At the G₀W₀@r²SCAN level, L-Ta₃LiO₈ shows a calculated QP gap at the G0W0 level of 5.64 eV. At the LDA level, gallium sesquisulfide (Ga₂S₃) (Imm2) ((001)-plane biaxial strain: -0.5%) shows a strain energy per atom of 0.395 meV/atom and an average in-plane stress (tensile positive) of -0.432 GPa.